First-principles data

[r2SCAN+rVV10] cubic magnesium phosphide (110)/cubic aluminum arsenide (110) interface: work of interfacial separation = 0.89 J m⁻², shortest distance across the interface = 2.36 angstrom, interfacial dipole = -1.05 eV
[SCAN+rVV10] TaPdGe (space group P-6m2, No. 187): theoretical band gap = 0.00 eV
[r²SCAN] (10-11) NiSn4 surface (space group P3121, No. 152), treated as non-magnetic: workfunction = 4.29 eV
[r2SCAN+rVV10] (10-1) C4H7N8NaO3 surface (space group P-1, No. 2), 2 N termination above Na: half the trace of the surface stress tensor (tensile positive) = 0.4 N/m
[r2SCAN shifted to the HSE06 gap] RbBeAsO4 (space group Pna21, No. 33): zero-frequency electronic refractive index = 1.62, electronic contribution to the dielectric constant = 2.62, refractive index at 589 nm = 1.63, optical birefringence (λ → ∞) = 0.004, birefringence at a wavelength of 589 nm = 0.005, Abbe value = 65
[r²SCAN] (110) NiSi3P4 surface (space group I-42m, No. 121), NiSiP2 termination above Si2P2, from the bulk band edges: conduction band minimum below the vacuum level = 4.84 eV
[r2SCAN+rVV10] amorphous hafnium tantalum oxide (Hf0.83Ta0.17O2.085) (remark: a learned potential made the glass): density = 9.177 g/cc, elastic modulus = 139.065 GPa, average cation coordination number = 6.296, mean nearest-neighbour bond distance = 2.083 angstrom, E_form = -3.585 eV per atom
[r²SCAN] KAgF3 (space group Pnma, No. 62): hole effective mass along a = 0.89 mₑ, c-axis hole effective mass = 1.1 mₑ
[r2SCAN+rVV10] TcO3F (2L): interlayer separation energy = 0.276 J m⁻², interlayer sliding stiffness = 44.6 GPa/nm, interlayer gap d_gap (nucleus to nucleus) = 1.07 angstrom
[r²SCAN] (20-1) Hf5S8 surface (space group C2/m, No. 12), a half-occupied layer of Hf termination above 4 S: workfunction = 3.61 eV
[r²SCAN] Sr2H3I (space group P-3m1, No. 164), at a temperature of 300 K: lattice thermal conductivity (kL) = 2.0 W/mK, kL (no isotope scattering) = 2.0 W/mK, κ_lat (grain size 100 nm) = 1.7 W/mK, thermal diffusivity of the lattice = 1.4 mm²/s, ρc_v = 1.40 MJ/(m³ K), anharmonic phonon linewidth as a percentage of phonon frequency (weighted by heat capacity) = 5.1
[r2SCAN+rVV10] P-3m1 Sc2C(01-11) on P63mc AlN(10-10): shortest distance across the interface = 2.09 angstrom, interfacial dipole = -0.34 eV
[r²SCAN] Sr6In5Al (space group Cmmm): σ_abs/V for a small spherical nanoparticle in water at λ = 400–700 nm = 28 μm²/μm³, σ_abs/V for a small spherical nanoparticle in water at λ = 700–1350 nm = 6.9 μm²/μm³
[HSE06] ErInO3 (space group P63cm, No. 185) (remark: 4f levels left out): theoretical minimum direct band gap = 3.74 eV, theoretical energy gap including spin-orbit interaction = 3.48 eV
[r²SCAN] VFeNiGa (space group F-43m, No. 216): electron occupation of the 4s subshell per gallium atom = 1.2, occupied Ga 4s band centre relative to EF = -7.95 eV, electron occupation of the 4p subshell per gallium atom = 2.8, occupied Ga 4p band centre relative to EF = -3.86 eV
[r²SCAN] NbRhPt (space group Cmcm, No. 63): interband ε2 averaged over 800–2500 nm = 44
[r2SCAN+rVV10] NaCeTe2 (space group R-3m, No. 166): Vzz(Na) = -0.011 ×10²¹ V/m², η of the EFG at Na = 0.02, abs(CQ) for Na = 0.028 MHz, highest ν_NQR(Na) = 0.014 MHz, Vzz(Te) = -0.27 ×10²¹ V/m², η of the EFG at Te = 0.11
[PBEsol] Zn5SeTe4 (space group I-4m2, No. 119): formation energy from the elements = -0.44 eV per atom
[r2SCAN with hybrid band edges] yttrium zirconate/4H-SiC (remark: a learned potential made the glass): ΔEv (barrier for holes) = 2.44 eV
[PBEsol] Ta (space group Cccm): bulk elastic modulus = 204 GPa; vs observed: Ta (Im-3m): bulk modulus 196 GPa (298 K)
[r2SCAN+rVV10] Y5SiBi4 (space group I4/m, No. 87): formation energy from the elements = -1.01 eV per atom
[r2SCAN+rVV10] VSeS (space group R-3m, No. 166): worst-axis resistivity scaling figure of merit ρ0 × λ = 646 ×10⁻¹⁶ Ω m², degree of transport spin polarisation = -42 %
[a dielectric-dependent hybrid+SOC] PbHf0.75Ti0.25O3/La0.5Bi0.5ScO3 on a (001) PbHf0.75Ti0.25O3 substrate (remark: this method failed a lab check: barrier for electrons): CBO (second layer relative to the first layer) = 0.394 eV
[r²SCAN] Ga2V2S5 (space group R3m): maximum on-site magnetic moment = 2.21 Bohr magnetons, magnetic polarization J = 0.00 T, min(E_non-FM) − EFM = -207 meV per magnetic atom
[HSE06+SOC] Cu3PSe4 (space group I-42m, No. 121): thermoelectric power of the undoped crystal at 600 K with density-of-states scattering = -391 μV/K, thermoelectric power of the undoped crystal at 900 K with density-of-states scattering = -272 μV/K
[r2SCAN+rVV10] K2ScPuTe4 (space group P2/m, No. 10): effective mass of holes at 2° to the a-axis = 0.34 mₑ, hole mass along the b-axis = 1.4 mₑ, valence-band hole effective mass at an angle of 2° to the reciprocal axis c* = 4.5 mₑ
[r2SCAN+U] Sr4TaVO8 (space group Cmmm, No. 65): mean atomic volume = 14.1 Å³ per atom
[r²SCAN] La3ScO6 (space group Cmc21, No. 36), V_La^0, La-rich growth, Wyckoff site 8b at x = 0.19, y = 0.39, z = 0.04: ΔEf = 12.33 eV
[r²SCAN] CsPbBiF6 (space group P312, No. 149): minimum optical phonon frequency ω_min at the Γ point (imaginary modes negative) = -108.7 cm^-1, mean clamped-ion dielectric constant = 2.302, long-wavelength refractive index n∞ averaged over polarisation directions = 1.517, linear birefringence (e-ray index minus o-ray index) = -0.124
[r2SCAN+U] Ce6PaO12 (space group R-3, No. 148): mean atomic volume = 16.0 Å³ per atom
[r2SCAN+U] GdCu3Mn4O12 (space group Im-3): on-site magnetic moment m_Gd = -6.92 Bohr magnetons, on-site magnetic moment m_Cu = -0.67 Bohr magnetons, on-site magnetic moment m_Mn = 2.88 Bohr magnetons, on-site magnetic moment m_O = -0.09 Bohr magnetons
[r2SCAN+rVV10] NaCl-type AmSb: average QTAIM atomic volume of Am = 23.9 Å3, average QTAIM atomic volume of Sb = 39.8 Å3